First-principles data

Crystal; Space group; Method; Result
hafnium tin carbide MAX phase; -; PBEsol; "unit-cell volume (Z = 2) 135.4 Å³; volume per atom 16.93 Å³"
Rb3BAs2; C2/c; r2SCAN+rVV10; "unit-cell volume 813.1 Å³; number of atoms in the cell 24"